Computed values

## monoclinic Co₄Ru₂Ni₂Si₃Ge [Pm]
LDA results
remark: another spin order may be lower
magnetic moment: 1.18 μB/formula unit

## monoclinic CuNOF₄ [P2₁/m]
r²SCAN+rVV10 results
magnetic moment: 0.00 μB/formula unit